First-principles data

MgInSn2 in P4/mmm | r²SCAN | imaginary part of the interband dielectric function at 3 eV: 8.2 | imaginary part of the interband dielectric function at 5 eV: 1.6